formula, symmetry, system, functional, result, experimental value
manganese zirconium fluoride MnZrF6, R-3, -, r2SCAN+U, volumetric mass density 3.28 g cm⁻³, "density 3.18 g/cm³ (hexagonal, LiSbF6 type, X-ray density)"
LuGeTe4, Cmcm, -, r2SCAN+D4, volumetric mass density 6.67 g cm⁻³; energy relative to competing phases 89 meV per atom; electronic density of states at the Fermi level N(EF) 0.22 per eV per atom, -
Lu2CSe, R-3m, -, r2SCAN+rVV10, volumetric mass density 10.02 g cm⁻³; cohesion energy 6.33 eV per atom; electronic density of states at the Fermi level N(EF) 0.034 per eV per atom, -
K3Au4Zn5, Cm, -, r2SCAN+rVV10, volumetric mass density 6.69 g cm⁻³; cohesion energy 2.40 eV per atom; electronic density of states at the Fermi level N(EF) 0.35 per eV per atom, -
CaY2S2F4, I4mm, -, optB86b-vdW, volumetric mass density 4.16 g cm⁻³, -
EuPdPt, Cmcm, -, r²SCAN, volumetric mass density 12.89 g cm⁻³; cohesion energy 4.87 eV per atom; electronic density of states at the Fermi level N(EF) 0.73 per eV per atom, -
antifluorite Rb2S, Fm-3m, (001) plane strained biaxially by +0.8%, PBEsol, volumetric mass density 2.988 g cm⁻³; mean NN distance 3.322 Å; shortest S–neighbor distance in the first coordination shell 3.322 Å; largest S–ligand distance in the first coordination shell 3.322 Å; lattice strain perpendicular to the (001) planes -0.564 %, "unstrained Rb2S (cubic, Fm-3m): density 2.91 g/cm³ (298 K)"
Nb-Mo-Co-Al compound Nb3MoCo8Al4, Pm-3m, -, r²SCAN, volumetric mass density 7.64 g cm⁻³; energy relative to competing phases 7 meV per atom; cohesion energy 5.22 eV per atom; electronic density of states at the Fermi level N(EF) 0.17 per eV per atom, -